Computed values

Formula	Symmetry	Method	Result
Sc4SbS2	Cmcm	r²SCAN	volume of the conventional unit cell 571.5 Å³; number of formula units Z 4; volume per atom 20.41 Å³
Zn4Ga6Al5In	C2/m	MACE-MPA-0 (machine-learned potential)	volume of the conventional unit cell 563.0 Å³; number of formula units Z 2
ErMg	Pm-3m	PBE	volume of the conventional unit cell (Z = 1) 53.34 Å³; volume per atom 26.67 Å³
MoWNb2S4Se4	Pmm2	r2SCAN+D3(BJ)	volume of the conventional unit cell 239.5 Å³; number of formula units Z 1
ordered LiGa0.8Al2.2O2N2	Pmc21	HSE06	volume of the conventional unit cell 834.4 Å³; number of atoms in the cell 80
Zr2O3Te	Pca21	r2SCAN+rVV10	volume of the conventional unit cell (48 atoms) 750.7 Å³
Mo5P3	Amm2	r2SCAN+rVV10	volume of the conventional unit cell 235.5 Å³; number of formula units Z 2
Ag3Sc2AlO6	C2/m	r²SCAN	volume of the conventional unit cell 308.3 Å³; number of atoms in the cell 24; volume per atom 12.84 Å³